First-principles data

At the mBEEF level, hexagonal antimony(III) oxide (space group P6$_3$mc, #186) (under an applied pressure of 12 GPa) shows a computed smallest valence-to-conduction band gap at the same k-point of 0.950 eV. Measurements on Sb2O3 (orthorhombic, Pccn) at ambient pressure find an optical gap of 3.3 eV.
According to mBJ, rhombohedral C$_5$N$_4$ (space group R3c, #161) ([1-100]–[11-20] shear strain: +2.25%) has a computed smallest valence-to-conduction band gap at the same k-point of 6.582 eV.
At the PBEsol level, tetragonal BaGa$_2$SiN$_4$ (space group I-42m, #121) shows a computed smallest valence-to-conduction band gap at the same k-point of 0.341 eV.
According to HSE06, cubic HfFe$_2$Ge (space group Fm-3m, #225) has a computed smallest valence-to-conduction band gap at the same k-point of 1.746 eV and a reciprocal of the direction-averaged inverse hole effective mass of 0.325 m₀.
According to HSEsol+SOC, hexagonal Na$_3$Sr$_3$Sb$_2$Bi (space group P-62m, #189) has a computed smallest valence-to-conduction band gap at the same k-point of 0.848 eV.
At the HSE06 level, a tetragonal TlInF$_3$(100) slab (space group I4/mmm, #139) (8.6-Å-thick slab) shows a computed smallest valence-to-conduction band gap at the same k-point of 3.804 eV.
At the PBEsol level, tetragonal aluminium sulfide (space group I4$_1$md, #109) shows a computed smallest valence-to-conduction band gap at the same k-point of 3.017 eV. As measured, Al2S3 (P61) has a band gap of 4.1 eV.
According to r²SCAN, tetragonal LiBiOSe (space group P4/nmm, #129) (-0.75% (001) biaxial strain) has a computed smallest valence-to-conduction band gap at the same k-point of 1.840 eV.
According to r²SCAN, hexagonal SnZnSe$_2$ (space group P6$_3$mc, #186) (in the SnZnS$_2$ lattice) (remark: doubtful: the gap is so narrow that the bands may be crossed or inverted) has a computed smallest valence-to-conduction band gap at the same k-point of 1.552 eV.
According to HSE06, orthorhombic Ba$_2$ZrSnS$_6$ (space group Pmn2$_1$, #31) has a computed smallest valence-to-conduction band gap at the same k-point of 2.174 eV.
According to DD-r2SCANH, triclinic C$_6$H$_8$N$_3$O$_5$Re (space group P-1, #2) (under an applied pressure of 2 GPa) has a computed smallest valence-to-conduction band gap at the same k-point of 5.626 eV.
According to DD-RSH-CAM, orthorhombic strontium peroxide (space group Cmcm, #63) (+1% (001) biaxial strain) has a computed smallest valence-to-conduction band gap at the same k-point of 7.543 eV.
According to HISS, trigonal ZrHf$_2$S$_2$Se$_4$ (space group P-3m1, #164) has a computed smallest valence-to-conduction band gap at the same k-point of 2.249 eV.
At the MS2 level, hexagonal monocalcium aluminate (space group P6$_3$22, #182) shows a computed smallest valence-to-conduction band gap at the same k-point of 3.726 eV.
At the LAK level, Mg3ZnSe4 (space group R-3m) (at 7.5 GPa) shows a computed smallest valence-to-conduction band gap at the same k-point of 2.201 eV.
According to DD-RSH-CAM, AlB4N5 (space group I-4) (at 8 GPa) has a computed smallest valence-to-conduction band gap at the same k-point of 6.972 eV.